Computed values

- YRu2Ga2 (space group No. 139): r²SCAN unit cell volume 353.4 Å³, number of formula units Z 4, volume per atom 17.67 Å³